{"compound": "Y2Rh3PdIn2", "space_group": "P3m1, trigonal", "method": "DFT (r2SCAN)", "width of the photon-energy range with hyperbolic dispersion [eV]": 0.00, "average interband ε₂ between 800 and 2500 nm": 41}
{"compound": "ScRhAl", "space_group": "P-62m, hexagonal", "method": "DFT (r2SCAN)", "width of the photon-energy range with hyperbolic dispersion [eV]": 0.00, "average interband ε₂ between 800 and 2500 nm": 48}
{"compound": "Ti4SnN2Se", "space_group": "P-6m2, hexagonal", "method": "DFT (r2SCAN)", "width of the photon-energy range with hyperbolic dispersion [eV]": 0.00, "average interband ε₂ between 800 and 2500 nm": 30}
{"compound": "Ba2PdPtIn4", "space_group": "Amm2, orthorhombic", "method": "DFT (r2SCAN)", "width of the photon-energy range with hyperbolic dispersion [eV]": 0.00, "average interband ε₂ between 800 and 2500 nm": 34}
{"compound": "Sr2Au2Al", "space_group": "C2/m, monoclinic", "method": "DFT (r2SCAN)", "width of the photon-energy range with hyperbolic dispersion [eV]": 0.00, "average interband ε₂ between 800 and 2500 nm": 36}
{"compound": "Zr5MoRh4", "space_group": "P4/mmm, tetragonal", "method": "DFT (r2SCAN)", "width of the photon-energy range with hyperbolic dispersion [eV]": 0.00, "average interband ε₂ between 800 and 2500 nm": 41}
{"compound": "ordered Mg0.625Zn0.375", "space_group": "I4/mmm, tetragonal", "method": "DFT (r2SCAN)", "width of the photon-energy range with hyperbolic dispersion [eV]": 0.00, "average interband ε₂ between 800 and 2500 nm": 59}
{"compound": "CaCu2GaAl", "space_group": "P4/nmm, tetragonal", "method": "DFT (r2SCAN)", "width of the photon-energy range with hyperbolic dispersion [eV]": 0.00, "average interband ε₂ between 800 and 2500 nm": 37}
{"compound": "YCo4B", "space_group": "P6/mmm, hexagonal", "method": "DFT (r2SCAN)", "width of the photon-energy range with hyperbolic dispersion [eV]": 0.00, "average interband ε₂ between 800 and 2500 nm": 46}
{"compound": "Ca2Au3In", "space_group": "Imm2, orthorhombic", "method": "DFT (r2SCAN)", "width of the photon-energy range with hyperbolic dispersion [eV]": 0.00, "average interband ε₂ between 800 and 2500 nm": 33}
{"compound": "Li2PdH5", "space_group": "Cmcm, orthorhombic", "method": "DFT (r2SCAN)", "width of the photon-energy range with hyperbolic dispersion [eV]": 3.54, "average interband ε₂ between 800 and 2500 nm": 0.45}
{"compound": "CaRuBN", "space_group": "P4/nmm", "method": "DFT (r2SCAN)", "width of the photon-energy range with hyperbolic dispersion [eV]": 1.78, "average interband ε₂ between 800 and 2500 nm": 19}
{"compound": "Sr2NiIrAl4", "space_group": "Amm2, orthorhombic", "method": "DFT (r2SCAN)", "width of the photon-energy range with hyperbolic dispersion [eV]": 0.00, "average interband ε₂ between 800 and 2500 nm": 34}
{"compound": "Sr2Ag15Zn2", "space_group": "R-3m, rhombohedral", "method": "DFT (r2SCAN)", "width of the photon-energy range with hyperbolic dispersion [eV]": 0.00, "average interband ε₂ between 800 and 2500 nm": 46}
{"compound": "ZrRh4Al5", "space_group": "P4/mmm, tetragonal", "method": "DFT (r2SCAN)", "width of the photon-energy range with hyperbolic dispersion [eV]": 0.00, "average interband ε₂ between 800 and 2500 nm": 37}
{"compound": "Ti4Rh3", "space_group": "R-3, rhombohedral", "method": "DFT (r2SCAN)", "width of the photon-energy range with hyperbolic dispersion [eV]": 0.00, "average interband ε₂ between 800 and 2500 nm": 61}
{"compound": "Ba2RhPd3Sn4", "space_group": "P-4m2", "method": "DFT (r2SCAN)", "width of the photon-energy range with hyperbolic dispersion [eV]": 0.00, "average interband ε₂ between 800 and 2500 nm": 36}
{"compound": "Zr6RuSn2", "space_group": "P-62m, hexagonal", "method": "DFT (r2SCAN)", "width of the photon-energy range with hyperbolic dispersion [eV]": 0.00, "average interband ε₂ between 800 and 2500 nm": 32}
{"compound": "LaPd4Zn8", "space_group": "I4/mmm, tetragonal", "method": "DFT (r2SCAN)", "width of the photon-energy range with hyperbolic dispersion [eV]": 0.00, "average interband ε₂ between 800 and 2500 nm": 41}
{"compound": "Mg4Pt2InGe", "space_group": "P-6m2", "method": "DFT (r2SCAN)", "width of the photon-energy range with hyperbolic dispersion [eV]": 0.27, "average interband ε₂ between 800 and 2500 nm": 21}
{"compound": "Sr3Pt3Zn8", "space_group": "Immm", "method": "DFT (r2SCAN)", "width of the photon-energy range with hyperbolic dispersion [eV]": 0.00, "average interband ε₂ between 800 and 2500 nm": 33}
{"compound": "Ba2Pd4InBi3", "space_group": "P-4m2, tetragonal", "method": "r2SCAN+rVV10", "width of the photon-energy range with hyperbolic dispersion [eV]": 0.00, "average interband ε₂ between 800 and 2500 nm": 31}
{"compound": "HfTiPt2", "space_group": "Amm2", "method": "DFT (r2SCAN)", "width of the photon-energy range with hyperbolic dispersion [eV]": 0.00, "average interband ε₂ between 800 and 2500 nm": 43}
{"compound": "Ca3Ag2Au", "space_group": "Cmmm", "method": "DFT (r2SCAN)", "width of the photon-energy range with hyperbolic dispersion [eV]": 0.00, "average interband ε₂ between 800 and 2500 nm": 6.2}
{"compound": "PtCuGa2", "space_group": "P-1", "method": "DFT (r2SCAN)", "width of the photon-energy range with hyperbolic dispersion [eV]": 0.00, "average interband ε₂ between 800 and 2500 nm": 45}
{"compound": "ZrCu4Al2", "space_group": "P2_1/m, monoclinic", "method": "DFT (r2SCAN)", "width of the photon-energy range with hyperbolic dispersion [eV]": 0.00, "average interband ε₂ between 800 and 2500 nm": 44}
{"compound": "Li2Sn5", "space_group": "P4/mbm", "method": "DFT (r2SCAN)", "width of the photon-energy range with hyperbolic dispersion [eV]": 0.00, "average interband ε₂ between 800 and 2500 nm": 60}
{"compound": "Ti2Ni9In", "space_group": "P4/mmm", "method": "DFT (r2SCAN)", "width of the photon-energy range with hyperbolic dispersion [eV]": 0.00, "average interband ε₂ between 800 and 2500 nm": 47}
{"compound": "Ag3ZrBr2Cl6", "space_group": "C2/m, monoclinic", "method": "r2SCAN+rVV10", "width of the photon-energy range with hyperbolic dispersion [eV]": 0.17, "average interband ε₂ between 800 and 2500 nm": 1.9}
{"compound": "TaNb6Ge", "space_group": "R-3m, rhombohedral", "method": "DFT (r2SCAN)", "width of the photon-energy range with hyperbolic dispersion [eV]": 0.00, "average interband ε₂ between 800 and 2500 nm": 66}
{"compound": "CoSn-type RhPb", "method": "DFT (r2SCAN)", "width of the photon-energy range with hyperbolic dispersion [eV]": 0.69, "average interband ε₂ between 800 and 2500 nm": 21}
{"compound": "Ca2YIn3", "space_group": "P4/mmm, tetragonal", "method": "DFT (r2SCAN)", "width of the photon-energy range with hyperbolic dispersion [eV]": 0.00, "average interband ε₂ between 800 and 2500 nm": 30}